{"compound": "CoIr", "space_group": "P4/mmm", "method": "PBE", "unit cell volume [Å³]": 25.24, "number of formula units Z": 1, "volume per atom [Å³]": 12.62}